Calculated properties

Formula  Symmetry  Theory  Number of electrons in occupied 5d states per Hf atom  DOS-weighted average of E − E_VBM over occupied Hf 5d states [eV]  Number of electrons in occupied 3d states per Fe atom  DOS-weighted average of E − E_VBM over occupied Fe 3d states [eV]  Number of electrons in occupied 1s states per H atom  DOS-weighted average of E − E_VBM over occupied H 1s states [eV]
orthorhombic hafnium iron hydride (HfFeH3)  Cmcm, orthorhombic  r²SCAN  3.1  -3.69  7.0  -1.58  1.2  -6.60